With GGA-PBEsol, we obtain for LiMnBi (space group P4/nmm) a net magnetic moment of 0.00 μB/formula unit.
Calculations on TbAlH6 (space group R-3m) with r²SCAN (remark: 4f moments left out) yield a net magnetic moment of 0.00 μB/formula unit.
With HSE06, we obtain for ZnBeS2 (space group I-42d) a net magnetic moment of 0.00 μB/formula unit.
With r²SCAN, we obtain for GdNi2As2 (space group I4/mmm) a net magnetic moment of 0.00 μB/formula unit.
With HSE06, we obtain for Hf3Zr4GeO16 (space group P-42m) a net magnetic moment of 0.00 μB/formula unit.
With r²SCAN, we obtain for PbSiF6 (lead fluorosilicate) (space group R-3m) a net magnetic moment of 0.00 μB/formula unit.
With HSE06, we obtain for δ-Gd6UO12 (remark: other calculations of this phase find no net moment) a net magnetic moment of 42.00 μB/formula unit.
Calculations on RuIrCo (space group Pmm2) with vdW-DF2 (remark: another spin order may be lower) yield a net magnetic moment of 1.18 μB/formula unit.